crystal & symmetry & functional & remark & result \\
\hline
PtMoSe4 & P3m1 & GFN1-xTB (tight binding) & doubtful: it relaxed to a cell whose proportions differ from the given one's by over 8% & volume of the conventional unit cell 116.7 Å³; number of atoms in the cell 6 \\
InAl2As3 & P3m1 & rVV10 & - & volume of the conventional unit cell (Z = 1) 139.8 Å³ \\
Be2SiC2 & P-4m2 & r²SCAN & - & volume of the conventional unit cell (10 atoms) 81.70 Å³; volume per atom 8.170 Å³ \\
Rb2SiH6 & Fm-3m & r²SCAN & - & volume of the conventional unit cell 533.9 Å³; number of formula units Z 4 \\
In4SeS3 & P3m1 & PBE+D3(BJ) & - & volume of the conventional unit cell 217.0 Å³; number of formula units Z 1; volume per atom 27.12 Å³ \\
GaAlNSb & P3m1 & PET-OMat-S (machine-learned potential) & - & volume of the conventional unit cell (Z = 1) 73.95 Å³ \\
Ba2Pt2Pd2Sb3 & I-4m2 & HSE12s & - & volume of the conventional unit cell (18 atoms) 458.3 Å³ \\
cesium hydrosulfide (CsSH) & Pnma & r²SCAN & - & volume of the conventional unit cell (Z = 4) 316.3 Å³ \\